First-principles data

Cu₆ZnAl₅ [Immm] | DFT (r2SCAN) | states at the Fermi level per eV per atom of its element (Cu 3d) 0.051 | states at the Fermi level per eV per atom of its element (Zn 3d) 0.010 | states at the Fermi level per eV per atom of its element (Al 3p) 0.15
Ti₂PtGa₂ [P4/mbm] | DFT (r2SCAN) | states at the Fermi level per eV per atom of its element (Ti 3d) 1.00 | states at the Fermi level per eV per atom of its element (Pt 5d) 0.22 | states at the Fermi level per eV per atom of its element (Ga 4s) 0.016 | states at the Fermi level per eV per atom of its element (Ga 4p) 0.11
La₂MgIr₃Si₄ [P4̄m2] | DFT (r2SCAN) | states at the Fermi level per eV per atom of its element (La 5d) 0.61 | states at the Fermi level per eV per atom of its element (La 4f) 0.085 | states at the Fermi level per eV per atom of its element (Ir 5d) 0.61 | states at the Fermi level per eV per atom of its element (Si 3p) 0.42
ZnGa2Al3 [P-1] | DFT (r2SCAN) | states at the Fermi level per eV per atom of its element (Zn 3d) 0.014 | states at the Fermi level per eV per atom of its element (Ga 4s) 0.12 | states at the Fermi level per eV per atom of its element (Ga 4p) 0.26 | states at the Fermi level per eV per atom of its element (Al 3p) 0.24
La₂IrPtZn [P4/nmm] | DFT (r2SCAN) | states at the Fermi level per eV per atom of its element (La 5d) 0.54 | states at the Fermi level per eV per atom of its element (La 4f) 0.051 | states at the Fermi level per eV per atom of its element (Ir 5d) 0.11 | states at the Fermi level per eV per atom of its element (Pt 5d) 0.15 | states at the Fermi level per eV per atom of its element (Zn 3d) 0.005
La₃Au₂Si₃ [Cmcm] | DFT (r2SCAN) | states at the Fermi level per eV per atom of its element (La 5d) 1.35 | states at the Fermi level per eV per atom of its element (La 4f) 0.10 | states at the Fermi level per eV per atom of its element (Au 5d) 0.11 | states at the Fermi level per eV per atom of its element (Si 3p) 0.31
Sr₂NiIn₂ [C2/m] | DFT (r2SCAN) | states at the Fermi level per eV per atom of its element (Sr 4d) 0.41 | states at the Fermi level per eV per atom of its element (Ni 3d) 0.51 | states at the Fermi level per eV per atom of its element (In 5s) 0.035 | states at the Fermi level per eV per atom of its element (In 5p) 0.60
Pt₃Cu₄ [R3] | DFT (r2SCAN) | states at the Fermi level per eV per atom of its element (Pt 5d) 0.77 | states at the Fermi level per eV per atom of its element (Cu 3d) 0.18
La₈Bi₄SbTe₃ [R3̄m] | r2SCAN+rVV10 | states at the Fermi level per eV per atom of its element (La 5d) 0.62 | states at the Fermi level per eV per atom of its element (La 4f) 0.11 | states at the Fermi level per eV per atom of its element (Bi 6s) 0.002 | states at the Fermi level per eV per atom of its element (Bi 6p) 0.092 | states at the Fermi level per eV per atom of its element (Sb 5s) 0.003 | states at the Fermi level per eV per atom of its element (Sb 5p) 0.082
MgFeRh [P4/nmm] | DFT (r2SCAN) | states at the Fermi level per eV per atom of its element (Fe 3d) 0.30 | states at the Fermi level per eV per atom of its element (Rh 4d) 0.29
Ca₃In [P6₃/mmc] | DFT (r2SCAN) | states at the Fermi level per eV per atom of its element (Ca 3d) 0.28 | states at the Fermi level per eV per atom of its element (In 5s) 0.004 | states at the Fermi level per eV per atom of its element (In 5p) 0.072
RuZnP [Pnma] | DFT (r2SCAN) | states at the Fermi level per eV per atom of its element (Ru 4d) 0.52 | states at the Fermi level per eV per atom of its element (Zn 3d) 0.009 | states at the Fermi level per eV per atom of its element (P 3p) 0.22